formula, space group, system, functional, remark, result
wollastonite (monocalcium silicate), P-1, electrons as charge carriers, r²SCAN+SOC, -, Seebeck coefficient at 900 K (doping 1e+18 per cm³) -548 μV/K; Seebeck coefficient at 900 K (doping 1e+19 per cm³) -351 μV/K; Seebeck coefficient at 900 K (doping 1e+20 per cm³) -167 μV/K
RbTlS5, Cm, -, GGA-PBEsol, -, lowest optical phonon at the zone centre (negative if imaginary) 40.97 cm⁻¹; mean electronic relative permittivity 5.923; long-wavelength refractive index (mean over directions) 2.434
Y2Pd14B5, I41/amd, -, r²SCAN, -, mean interband ε2 from 800 to 2500 nm 42
neptunium(III) bromide, P63/m, -, r²SCAN+rVV10, -, elastic constant (C11) 50.3 GPa; elastic constant (C12) 19.3 GPa; elastic constant (C13) 33.4 GPa; elastic constant (C33) 62.4 GPa; elastic constant (C44) 30.1 GPa
Ca2Rh2Sn, C2/c, -, r²SCAN, -, elastic constant (C44) 29.6 GPa; elastic constant (C55) 33.2 GPa; elastic constant (C66) 38.6 GPa; elastic constant (C15) -19.7 GPa; elastic constant (C25) -2.0 GPa; elastic constant (C35) -5.6 GPa
Cu2GaBSe4, I-4, -, r²SCAN+SOC, -, "undoped Seebeck coefficient (a, 900 K) -506 μV/K; undoped Seebeck coefficient (c, 900 K) -466 μV/K"
AcCoRhO6, P312, -, HSE, -, computed band gap 0.75 eV
CuScTe2, P2/m, -, r²SCAN+rVV10, -, elastic constant (C46) 8.2 GPa
Zr5CoBi3, P63/mcm, -, r²SCAN, -, field gradient Vzz (Co) 1.34 ×10²¹ V/m²; field gradient's asymmetry (Co) 0.22; quadrupole coupling size (Co) 13.6 MHz; highest NQR line (Co) 2.91 MHz; field gradient Vzz (Bi) -19.9 ×10²¹ V/m²; field gradient's asymmetry (Bi) 0.69
SrAu2Al2, P4/nmm, -, PBEsol+SOC, -, electron phonon coupling lambda 0.51; three lowest branches share of lambda 37 %; superconducting temperature 0.63 K; superconducting temperature anisotropic 0.67 K; superconducting temperature by McMillan's formula 0.79 K; superconducting temperature by Allen and Dynes formula 0.81 K
CuBO2, I-42d, "oxygen-site chlorine, Δμ at the growth limit of lowest defect ΔHf", r²SCAN with HSE06 band edges, -, formation energy with Fermi level in mid gap 3.63 eV
Zr2Be2Zn, P4/mbm, -, r²SCAN, -, density 5.72 g/cm³; energy above competing phases -9 meV/atom; cohesive energy 4.35 eV/atom; states at Fermi level 0.27 per eV per atom
MgLaRu2Ge2, P4mm, -, rMS-RPBEl, -, density of states within about 0.2 eV of the Fermi level 0.401 states/eV per atom
LaAuGa3, I4mm, -, r²SCAN, -, colour CIELAB (L*) 81; colour CIELAB (a*) 1; colour CIELAB (b*) 3; colour CIELAB (C*) 4
AlHfPd2, P4/mmm, -, MACE-MPA-0 (machine-learned potential), -, energy of formation -0.76 eV/atom
Cu4Al3Sn3, P3m1, -, GGA-PBEsol, -, reflectance at 589 nm 72.05 %; refractive index at 589 nm 2.946; extinction coefficient at 589 nm 5.156; refractive index at 193 nm 0.656; extinction coefficient at 193 nm 2.026
InCuPbS3, Cmcm, -, GGA-PBEsol, -, mean electron mass 0.29 m_e
ZrCuSn, Pnma, "neutral Cu vacancy, Cu-rich", r²SCAN, -, defect formation energy 0.51 eV
M-YTaO4, C2/c, "Cl on O's site, site 8f at 0.16 0.29 0.66, in the growth that favours it most", r²SCAN with HSE06 band edges, further charges may be stable, formation energy with Fermi level in mid gap 1.20 eV
Ac2FeInO6, C2/m, -, r²SCAN+U, -, mean field temperature 45 K; Curie Weiss temperature -123 K; magnon bandwidth 8.7 meV; fastest magnon speed 5.5 km/s
Y3Ni2Zn4, C2/m, -, r²SCAN, -, bulk modulus 80 GPa
Pd3Ge, I4/mcm, -, r²SCAN, -, volume 14.9 Å³/atom
CaLa2Cu, P4mm, -, GGA-PBEsol, -, elastic constant C13 19.89 GPa; elastic constant C33 41.68 GPa; elastic constant C44 21.76 GPa; Drude plasma energy (mean over directions) 3.510 eV; Drude plasma energy (in the basal plane) 3.665 eV; Drude plasma energy (along c) 3.176 eV
scandium tungstate, Pbcn, p-type carriers, HSE, "The holes are so heavy that they may hop rather than move in bands, which the calculation assumes", Seebeck coefficient at 900 K (doping 1e+18 per cm³) 840 μV/K; Seebeck coefficient at 900 K (doping 1e+19 per cm³) 642 μV/K; Seebeck coefficient at 900 K (doping 1e+20 per cm³) 444 μV/K; Seebeck coefficient at 900 K (doping 1e+21 per cm³) 248 μV/K
SrCaInGa, F-43m, -, r²SCAN, -, absorption of a small sphere in water (400 to 700 nm) 27 μm²/μm³; absorption of a small sphere in water (700 to 1350 nm) 5.7 μm²/μm³
MgMoRu2, P4/mmm, -, r²SCAN, -, wavelength (dip in reflectance) 460 nm; reflectance (dip in reflectance) 56 %
C16H13NO5S2Se, P21, -, r²SCAN+rVV10, -, mean Bader basin volume (C) 10.4 Å³; mean Bader basin volume (H) 5.7 Å³; mean Bader basin volume (O) 16.5 Å³; mean Bader basin volume (N) 10.6 Å³; mean Bader basin volume (Se) 23.6 Å³; mean Bader basin volume (S) 13.5 Å³
Ba2Sc2Bi2P, I4/mmm, -, r²SCAN+rVV10, -, interband ε2 (3 eV) 11; interband ε2 (5 eV) 7.0
Lu2NBi, P4/nmm, -, HISS, "doubtful: the k-points may have missed a band edge, or a crossing of bands", computed smallest direct gap 0.159 eV
HfZr3Ni2, P4mm, -, r²SCAN, -, mean Bader basin volume (Hf) 17.8 Å³; mean Bader basin volume (Zr) 17.4 Å³; mean Bader basin volume (Ni) 19.0 Å³
BaMg9In3, C2/m, -, r²SCAN, -, elastic constant (C11) 71.7 GPa; elastic constant (C12) 22.0 GPa; elastic constant (C13) 21.3 GPa; elastic constant (C22) 75.6 GPa; elastic constant (C23) 21.0 GPa; elastic constant (C33) 77.1 GPa
La3CoSiS7, P63, -, r²SCAN and HSE06, signs depend on the cell's orientation, piezoelectric strain coefficient (d14) -0.4 pC/N; piezoelectric strain coefficient (d15) -4.5 pC/N; piezoelectric strain coefficient (d31) -7.8 pC/N; piezoelectric strain coefficient (d33) 16.3 pC/N